VRuB2 (No. 26) by r2SCAN meta-GGA → unit cell volume (Z = 2) 74.72 Å³
NbTiN2 (No. 123) by SevenNet-0 (machine-learned potential) → unit cell volume 41.50 Å³, number of atoms in the cell 4, volume per atom 10.38 Å³
AgLi3 (No. 225) by PW91 → unit cell volume 263.3 Å³, number of formula units Z 4, volume per atom 16.46 Å³
CdAl2Te4 (No. 121) by r2SCAN meta-GGA → conventional cell volume 458.9 Å³, number of formula units Z 2
SiGe (No. 186) by DFT (PBEsol) → volume of the conventional unit cell 171.3 Å³, number of formula units Z 4, volume per atom 21.41 Å³
In2GaAsSb2 (No. 156) by optB86b-vdW → conventional cell volume (6 atoms) 187.6 Å³
Ag3BiTe4 (No. 10) by r2SCAN+rVV10 → cell volume 230.0 Å³, number of formula units Z 1, volume per atom 28.75 Å³
ordered BeS0.8Se0.2 (No. 119) by DFT (PBEsol) → volume of the conventional unit cell (20 atoms) 294.0 Å³, volume per atom 14.70 Å³